First-principles data

formula & space group & theory & mean atomic volume [A^3/atom] \\
\hline
trigonal Al6As5Sb & P3m1 & GFN1-xTB (tight binding) & 22.3 \\
monoclinic ZrRhSi & P21/m & r²SCAN & 16.0 \\
orthorhombic YbPdIn4 & Cmcm & r²SCAN & 23.2 \\
tetragonal FePd12Sb3 & P4/mmm & r²SCAN & 15.8 \\